Calculated properties

NbMoSi2 (Imm2) by PBEsol+DMFT → highest long-lived on-site d-electron moment in the paramagnetic (PM) phase 0.110 Bohr magnetons, instantaneous d-shell moment (maximum over sites) 1.742 Bohr magnetons, ratio of the quasiparticle effective mass to the band mass 1.111
AlB2-type chromium diboride by PBEsol+DMFT → highest long-lived on-site d-electron moment in the paramagnetic (PM) phase 1.054 Bohr magnetons, instantaneous d-shell moment (maximum over sites) 2.145 Bohr magnetons, ratio of the quasiparticle effective mass to the band mass 2.584
TiIrCoAl (F-43m), at a pressure of 12 GPa by PBEsol+DMFT → highest long-lived on-site d-electron moment in the paramagnetic (PM) phase 0.622 Bohr magnetons, instantaneous d-shell moment (maximum over sites) 1.544 Bohr magnetons, ratio of the quasiparticle effective mass to the band mass 1.995
Fe3GaSi2 (P6/mmm), Co_Fe defect, dopant: Co, 11.1% by PBEsol+DMFT → highest long-lived on-site d-electron moment in the paramagnetic (PM) phase 1.019 Bohr magnetons, instantaneous d-shell moment (maximum over sites) 1.897 Bohr magnetons
ordered HfIrCoIn0.5Al0.5 (P-4m2) by PBEsol+DMFT → highest long-lived on-site d-electron moment in the paramagnetic (PM) phase 0.771 Bohr magnetons, instantaneous d-shell moment (maximum over sites) 1.540 Bohr magnetons
Ni2CuSn4 (R-3m), (0001)-oriented surface, thickness t = 8.6 Å by PBEsol+DMFT → highest long-lived on-site d-electron moment in the paramagnetic (PM) phase 0.073 Bohr magnetons, instantaneous d-shell moment (maximum over sites) 0.969 Bohr magnetons, ratio of the quasiparticle effective mass to the band mass 1.131
CoPd2Ni4 (R3m), (11-20)-oriented surface, thickness t = 3.9 Å by PBEsol+DMFT → highest long-lived on-site d-electron moment in the paramagnetic (PM) phase 1.767 Bohr magnetons, instantaneous d-shell moment (maximum over sites) 1.947 Bohr magnetons
Mn (Fm-3m) by PBEsol+DMFT → highest long-lived on-site d-electron moment in the paramagnetic (PM) phase 0.588 Bohr magnetons, instantaneous d-shell moment (maximum over sites) 2.115 Bohr magnetons